DFT results

β-sodium gallate
functional: r²SCAN
magnetic moment per formula unit: 0.00 μB

FeMoPSb [Pm, monoclinic]
functional: vdW-DF-C09
remark: another spin order may be lower
magnetic moment per formula unit: 0.70 μB